## Mn3ReGa4Si4 [I4mm]
r2SCAN results
CBM effective mass: 0.93 m0

## La3Pd4Au2 [C2/m, No. 12]
r2SCAN results
La 5d orbital occupancy per atom: 2.0
centre of gravity of the occupied La 5d states with respect to the Fermi energy: -2.67 eV
La 4f orbital occupancy per atom: 0.2
centre of gravity of the occupied La 4f states with respect to the Fermi energy: -2.36 eV
Pd 4d orbital occupancy per atom: 9.3
centre of gravity of the occupied Pd 4d states with respect to the Fermi energy: -2.86 eV

## LiPrO2 [P21/c, No. 14], Cl-for-O substitution, on the 4e position, fractional coordinates 0.07, 0.63, 0.8
HSE06 results
remark: further charges may be stable; 4f levels left out
transition level ε(+/0) measured from the VBM: 4.62 eV
transition level ε(+/0) measured down from the CBM: 0.34 eV

## La2Y3Co2 [C2/m]
r2SCAN results
volume: 28.9 Å3/atom

## Fe13O15 [P-1, No. 2]
r²SCAN+U results
nearest-neighbour bond length d(Fe–O): 1.93 Å

## IrV2O6 [P321, No. 150]
r2SCAN results
mass per unit volume: 7.36 g/cc
E_hull (compound itself excluded from the hull): 55 meV/atom
cohesive energy per atom: 5.76 eV/atom
DOS at E_F: 0.20 per eV per atom

## Fm-3m Al (111) contact to P2/c ZnWO4 (010)
r²SCAN+rVV10 with HSE06 band edges results
remark: this method failed a lab check: a barrier's change between two metals on one substrate
barrier height Φ_Bn: 0.228 eV
barrier height Φ_Bp: 4.12 eV

## Zr3TeCl7 [P3m1, No. 156]
r²SCAN+rVV10 results
mean Bader basin volume V_Bader of Zr: 14.1 Å³
mean Bader basin volume V_Bader of Te: 41.1 Å³
mean Bader basin volume V_Bader of Cl: 30.7 Å³

## Pm-3m ScPt(110) on I41/amd ScPO4(110)
r²SCAN+rVV10 results
remark: this method failed a lab check: work of separation
W_sep: 0.869 J m-2

## Sr3MgAl [Cmcm, No. 63]
r2SCAN results
width of the hyperbolic region: 0.00 eV
average imaginary part of the interband relative permittivity (800–2500 nm): 32

## GdCu3O3 [P2/c, No. 13]
r2SCAN results
volume: 13.9 Å3/atom

## CdSe [R3m, No. 160]
r²SCAN+rVV10 and r²SCAN results
longitudinal piezoelectric e constant maximised over direction: 0.30 C/m2
longitudinal d_max: 7.2 pC/N
max. shear d coefficient: 11.6 pC/N
magnitude of the hydrostatic piezoelectric strain constant: 0.3 pC/N
maximum longitudinal piezoelectric voltage coefficient: 79.0 mV m/N
maximum thickness-mode electromechanical coupling coefficient k_t²: 1.2 %

## Mo3Fe [Cmmm, No. 65]
r2SCAN results
largest local spin moment inside an integration sphere: 2.76 Bohr magnetons

## Ti3SiN2 [P63/mmc, No. 194], dilute La dopant
r2SCAN results
remark: it replaces Ti
heat of solution ΔH_sol at the solubility limit: 3.67 eV
volume change of the host lattice: 16.7 Å³ per solute atom

## Cr2Co3Ir3 [P-6m2, No. 187]
r2SCAN results
volume: 12.8 Å3/atom

## TaMnFe2C [P4/mmm, No. 123]
r2SCAN results
asymptotic Curie temperature: -1110 K

## zinc-blende GaP, diffusion of interstitial Ru, q=+2
RPA+ on HSE06's orbitals results
remark: At the highest saddle the closed shell isn't the lowest electronic state; If the spin changes on the way, to 2 unpaired electrons, the barrier in r2SCAN in the smaller cell could be as low as 1.57 eV
migration energy for three-dimensional diffusion: 1.88 eV

## Cs3LaTe2O9 [P63/mmc, No. 194]
r2SCAN results
nearest-neighbour bond length d(Te–O): 1.89 Å
nearest-neighbour bond length d(La–O): 2.43 Å
nearest-neighbour bond length d(Cs–O): 3.10 Å

## CaIrSn [P4/nmm, No. 129]
HSE06 results
N(E) within ~0.2 eV of E_F: 0.380 states/eV per atom

## TiVSi [Pnma, No. 62]
r2SCAN results
imaginary part of the interband dielectric function at 3 eV: 17
imaginary part of the interband dielectric function at 5 eV: 7.7

## Cs2PtCl2Br2 [Pmm2]
HSE06 results
cell parameter a: 4.865 Å
unit cell dimension b: 7.691 Å
length of lattice vector c: 7.688 Å
mass per unit volume: 3.993 g/cc
average nearest-neighbor distance: 2.720 Å
avg. NN distance (Cl): 2.321 Å

## La2CoPdN [P4/mmm, No. 123]
r2SCAN results
magnetic moment: 0.00 μ_B/atom

## ScInS2 [R-3m]
r²SCAN+SOC results
remark: The undoped crystal's own electrons and holes change the coefficient by 10 μV/K or more up to 10¹⁸ per cm³ at 600 K and up to 10¹⁹ at 900 K, and the second set's often at heavier doping and lower temperature too. Those values hang on the gap, and on giving electrons and holes the same relaxation time. r2SCAN usually makes a gap too narrow. HSE06 gives these bands a gap of 0.82 eV
a-axis Seebeck coefficient α_a (undoped, T = 600 K): -65 uV/K
a-axis Seebeck coefficient α_a (undoped, T = 900 K): -84 uV/K
intrinsic c-axis thermopower at 300 K: 769 uV/K
intrinsic c-axis thermopower at 600 K: 430 uV/K
intrinsic c-axis thermopower at 900 K: 323 uV/K

## Ag2MgSnS4 [P-42m, No. 111]
HSE06+SOC results
intrinsic σ/τ along the a axis at 900 K: 0.00045 ×10¹⁸ per Ω m s
σ_cc/τ at zero doping and T = 900 K: 0.00038 ×10¹⁸ per Ω m s